Computed values

r2SCAN+rVV10 predicts that the copper molybdenum oxide Cu<sub>2</sub>MoO<sub>4</sub> (space group C2/c) has a V/N of 12.1 A^3/atom.